Calculated properties

Task: estimate the DFT-HSE06 result for orthorhombic BaI2.
Answer: calculated band-gap energy 4.19 eV

Task: estimate the r2SCAN+rVV10 result for Pm-3m SrTl(111) on P-62m Pd2Ge(11-21).
Answer: ideal work of separation 1.82 J m-2, shortest nearest-neighbour distance across the interface 2.82 angstrom and work function of SrTl minus that of Pd2Ge -2.05 eV